DFT results

- Hg2Pb3SeTe4 (space group R-3m, no. 166): SCAN cell volume (hexagonal axes) 910.5 Å³, number of formula units Z 3
- Ba2ZnUO6 (space group Fm-3m): DFT (r2SCAN) cell volume (40 atoms) 592.4 Å³
- Pt2ZrS2Se4 (space group P3m1, no. 156): HSE06+D3(BJ) cell volume 180.0 Å³, number of formula units Z 1
- AlKTe2 (space group I4/mcm, no. 140): r2SCAN+rVV10 cell volume (Z = 4) 507.4 Å³
- barium monogermanide (space group Cmcm, no. 63): DFT (r2SCAN) cell volume 268.1 Å³, number of atoms in the cell 8
- cotunnite-type SnCl2 (space group Pnma): r2SCAN+rVV10 cell volume 322.9 Å³, number of atoms in the cell 12
- Mn3TlS6 (space group P-3m1, no. 164): DFT (r2SCAN) cell volume 198.3 Å³, number of atoms in the cell 10
- InHf3 (space group Pm-3n, no. 223): DFT (PBEsol) cell volume (8 atoms) 167.7 Å³, volume per atom 20.96 Å³
- CuMnP4 (space group P2/m, no. 10): hybrid DFT (HSE06) cell volume 80.79 Å³, number of atoms in the cell 6
- Cd2Ta2O7 (space group Fd-3m): MACE-MPA-0 (machine-learned potential) cell volume 1167 Å³, number of formula units Z 8
- Ir2Ba3O9 (space group P6_3/mmc, no. 194): DFT (r2SCAN) cell volume (28 atoms) 427.6 Å³
- PtAu (space group Pm-3m): PET-MAD-S 1.6 (machine-learned potential) cell volume (2 atoms) 33.18 Å³
- Ta4B3 (space group Pmmn): DFT (r2SCAN) cell volume (Z = 4) 342.4 Å³
- Co4Pd3Ni3 (space group P3m1): PET-OMat-S (machine-learned potential) cell volume (10 atoms) 123.8 Å³, volume per atom 12.38 Å³
- cesium hexachlorogermanate (space group Fm-3m, no. 225): DFT (PBEsol) cell volume (36 atoms) 1063 Å³
- Ba5B4O10F2 (space group C2/c): DFT (r2SCAN) cell volume 1264 Å³, number of atoms in the cell 84
- gallium(III) sulfide (space group Cm, no. 8): DFT (r2SCAN) cell volume (Z = 14) 1543 Å³
- SnZr4S8 (space group R-3m, no. 166): DFT (r2SCAN) cell volume (hexagonal axes) 943.0 Å³, number of formula units Z 3
- Au4Ga4TeSe7 (space group Pm): SevenNet-l3i5 (machine-learned potential) cell volume 459.7 Å³, number of atoms in the cell 16, volume per atom 28.73 Å³
- Ta3AgAu2Zn6 (space group Cmmm): DFT (PBEsol) cell volume (Z = 2) 369.1 Å³, volume per atom 15.38 Å³
- Al2NiRu (space group P4/mmm, no. 123): HSE12 cell volume (4 atoms) 49.92 Å³
- TaCuCl6 (space group R-3, no. 148): DFT (r2SCAN) cell volume (hexagonal axes, 24 atoms) 544.8 Å³
- ThPo2Br2 (space group C2/m, no. 12): DFT (r2SCAN) cell volume (Z = 4) 787.6 Å³
- α-molybdenum trioxide: SCAN cell volume 207.5 Å³, number of atoms in the cell 16